DFT results

crystal & space group & case & functional & remark & result \\
\hline
Ti2Pd3Au2 & C2/m & - & r2SCAN meta-GGA & - & mean net atomic charge of Ti from Bader analysis 1.58 e; mean net atomic charge of Pd from Bader analysis -0.47 e; mean net atomic charge of Au from Bader analysis -0.87 e \\
Ca1 Pd1 Se3 U1 & P2$_1$/m, no. 11 & - & r2SCAN meta-GGA & - & average atomic basin volume of calcium from Bader analysis 14.2 Å^3; average atomic basin volume of palladium from Bader analysis 19.3 Å^3; average atomic basin volume of uranium from Bader analysis 20.8 Å^3; average atomic basin volume of selenium from Bader analysis 31.1 Å^3 \\
Na3U2TiS6 & C2/m & - & r2SCAN meta-GGA & - & principal EFG component V$_{zz}$ at the Ti site -3.28 ×10²¹ V/m²; η of the EFG at Ti 0.04; magnitude of the Ti quadrupole coupling constant 19.6 MHz; highest pure quadrupole resonance frequency of titanium 4.20 MHz \\
Au3 Ca2 La1 & Cmmm, no. 65 & - & r2SCAN meta-GGA & - & mean net atomic charge of Ca from Bader analysis 1.40 e; mean net atomic charge of La from Bader analysis 1.48 e; mean net atomic charge of Au from Bader analysis -1.42 e \\
Ce1 La1 O2 S1 & P3m1, no. 156 & - & r2SCAN meta-GGA & - & computed smallest direct gap 0.54 eV \\
Cu8 Rh1(301) slab & I4/mmm, no. 139 & - & r2SCAN meta-GGA & - & E$_{surf}$ 1.6 J m-2 \\
SrMg11 & I41/amd & - & r2SCAN meta-GGA & - & partial DOS of Sr 4d states at E$_F$ per eV and Sr atom 0.75 \\
rock-salt LaP & Fm-3m & P 2p core level, reference: CoP, in space group 62 & r2SCAN meta-GGA & - & binding energy with respect to E$_F$ 126.35 eV; binding energy shift ΔE$_B$ -3.15 eV; initial-state core-level shift -3.28 eV; final-state part of the XPS binding energy shift 0.13 eV \\
Mg2Cd3SSe4 & R3m & -0.75% biaxial strain in the (0001) plane & DFT (PBEsol) & - & lowest zone-center optical phonon frequency (negative if imaginary) 24.24 cm⁻¹ \\
Ba2 Si2 Te1(110) slab & Fd$\bar{3}$m, no. 227 & - & r2SCAN meta-GGA & perhaps lowered by a distortion & E$_{surf}$ 0.4 J m-2 \\
AuPS2 & Cm & +2.4% uniaxial strain along [001], other dimensions held & HSE06+D3 & - & lowest zone-center optical phonon frequency (negative if imaginary) 92.68 cm⁻¹ \\
Cmc21 Si2N2O(100) on P63/mmc MoS2(0001) & - & - & r²SCAN+rVV10 & - & shortest interatomic distance across the interface 2.74 Å \\
scandium trialuminide & P6$_3$/mmc, no. 194 & - & r2SCAN meta-GGA & - & principal EFG component V$_{zz}$ at the Sc site 1.32 ×10²¹ V/m²; η of the EFG at Sc 0.00; magnitude of the Sc quadrupole coupling constant 7.04 MHz; highest pure quadrupole resonance frequency of scandium 1.51 MHz; principal EFG component V$_{zz}$ at the Al site -0.68 ×10²¹ V/m²; η of the EFG at Al 0.15 \\
In1 Pd1 Ru2 Sc4 & R$\bar{3}$m, no. 166 & - & r2SCAN meta-GGA & - & interband ε$_2$ at 3 eV 13; interband ε$_2$ at 5 eV 10 \\
Fm-3m Co(100) on P21/c ZnAs2(100) & - & - & r²SCAN+rVV10 & this method failed a lab check: work of separation & separation work 1.84 J m-2 \\
Al1 Cu2 Ga1 S4 & I$\bar{4}$, no. 82 & - & r2SCAN meta-GGA & - & average volume per atom 18 Å³/atom \\